Calculated properties

tetragonal Fe2CaSi2 (space group I4/mmm); PBEsol; cell volume V (10 atoms): 148.4 Å³
triclinic Cd5STeSe3 (space group P1); r2SCAN; cell volume: 292.7 Å³; number of formula units Z: 1